{"formula": "Ba₂CdH₆", "sg": "Fm3̄m, #225", "xc": "r2SCAN meta-GGA", "volume [Å³/atom]": 15.2}
{"formula": "amorphous 43.3ZnO-39.8SnO₂-17Ga₂O₃ (mol%)", "xc": "r2SCAN meta-GGA", "remark": "a learned potential made the glass", "static dielectric constant": 13.434}
{"formula": "ScTiSnN", "sg": "P6₃mc, #186", "xc": "r2SCAN meta-GGA", "interband ε2 (3 eV)": 12, "interband ε2 (5 eV)": 9.5}
{"formula": "TiSn₂S₂Te₂Se₂", "sg": "C2/m, #12", "xc": "MS1", "calculated band gap [eV]": 0.00}
{"formula": "Co₂Au₂Se₅", "sg": "P2/m, #10", "xc": "r2SCAN+rVV10", "volume [Å³/atom]": 19.9}
{"formula": "In₀.₈₇₅Al₀.₁₂₅As₀.₃₁₂₅P₀.₆₈₇₅/Zn₀.₄₃₇₅Cd₀.₃₁₂₅Mg₀.₂₅Se heterojunction, (110) orientation, at the in-plane lattice constant of InP", "xc": "HSE06 + spin-orbit coupling", "remark": "this method failed a lab check: barrier for electrons", "electron barrier from the first layer into the second [eV]": 0.110}
{"formula": "Ca₇Sb₃N₂", "sg": "I4/mmm, #139", "xc": "r2SCAN+rVV10", "calculated band gap with spin-orbit coupling [eV]": 0.00}
{"formula": "Mg₉In₂Al", "sg": "P4/mmm, #123", "xc": "r2SCAN meta-GGA", "absorption of a small sphere in water (400 to 700 nm) [μm²/μm³]": 7.0, "absorption of a small sphere in water (700 to 1350 nm) [μm²/μm³]": 1.6}